DFT results

ullmannite-type BiIrSe
functional: r²SCAN shifted to the HSE06 gap
refractive index at long wavelengths: 4.31
electronic permittivity: 18.6
refractive index at 589 nm: 6.37
onset of direct absorption at 1 per μm: 1.61 eV
calculated onset above band gap: 0.43 eV
onset of direct absorption at 10 per μm: 1.66 eV

K$_2$Ac$_2$Ti$_3$O$_{10}$ (space group I4/mmm)
functional: r²SCAN shifted to the HSE06 gap
refractive index at long wavelengths: 2.08
electronic permittivity: 4.31
refractive index at 589 nm: 2.13
birefringence at long wavelengths: 0.048
birefringence at 589 nm: 0.045
Abbe number: 27

Hg3ZrS2F6 (space group P-3m1)
functional: r²SCAN shifted to the HSE06 gap
refractive index at long wavelengths: 1.91
electronic permittivity: 3.66
refractive index at 589 nm: 1.96
birefringence at long wavelengths: 0.132
birefringence at 589 nm: 0.147
Abbe number: 27

Na$_2$LiNpS$_4$ (space group P2/m)
functional: r²SCAN shifted to the HSE06 gap
refractive index at long wavelengths: 2.45
electronic permittivity: 5.99
refractive index at 589 nm: 3.63
birefringence at long wavelengths: 0.424
birefringence at 589 nm: 2.506
onset of direct absorption at 1 per μm: 1.98 eV

Ba2CaB6O12 (space group R-3c)
functional: r²SCAN shifted to the HSE06 gap
refractive index at long wavelengths: 1.65
electronic permittivity: 2.71
refractive index at 589 nm: 1.66
birefringence at long wavelengths: 0.082
birefringence at 589 nm: 0.085
Abbe number: 69

AsOF (space group Cc)
functional: r²SCAN+rVV10 shifted to the HSE06 gap
refractive index at long wavelengths: 1.75
electronic permittivity: 3.05
refractive index at 589 nm: 1.78
birefringence at long wavelengths: 0.108
birefringence at 589 nm: 0.116
Abbe number: 36

RbTlHgCl$_6$ (space group P312)
functional: r²SCAN+rVV10 shifted to the HSE06 gap
refractive index at long wavelengths: 1.80
electronic permittivity: 3.26
refractive index at 589 nm: 1.86
birefringence at long wavelengths: 0.015
birefringence at 589 nm: 0.018
Abbe number: 21

PbAl$_2$Cl$_8$ (space group C2/c)
functional: r²SCAN shifted to the HSE06 gap with spin–orbit coupling
refractive index at long wavelengths: 1.78
electronic permittivity: 3.18
refractive index at 589 nm: 1.82
birefringence at long wavelengths: 0.018
birefringence at 589 nm: 0.021
Abbe number: 28

bytízite (Cu$_3$SbSe$_3$)
functional: r²SCAN shifted to the HSE06 gap
refractive index at long wavelengths: 3.30
electronic permittivity: 10.9
refractive index at 589 nm: 4.29
birefringence at long wavelengths: 0.245
birefringence at 589 nm: 0.625
onset of direct absorption at 1 per μm: 1.79 eV

LiRuTeO$_6$ (space group P4$_2$nm)
functional: r²SCAN shifted to the HSE06 gap
refractive index at long wavelengths: 2.46
electronic permittivity: 6.04
refractive index at 589 nm: 2.79
birefringence at long wavelengths: 0.143
birefringence at 589 nm: 0.011
onset of direct absorption at 1 per μm: 2.10 eV

Na$_3$Ti$_2$VO$_6$ (space group P-1)
functional: r²SCAN+U shifted to the HSE06 gap
refractive index at long wavelengths: 2.23
electronic permittivity: 4.95
refractive index at 589 nm: 2.79
birefringence at long wavelengths: 0.488
birefringence at 589 nm: 1.520
onset of direct absorption at 1 per μm: 1.81 eV

Ba$_2$PaIrO$_6$ (space group Fm-3m)
functional: r²SCAN shifted to the HSE06 gap
refractive index at long wavelengths: 2.25
electronic permittivity: 5.07
refractive index at 589 nm: 2.34
Abbe number: 19
onset of direct absorption at 1 per μm: 3.79 eV
calculated onset above band gap: 0.64 eV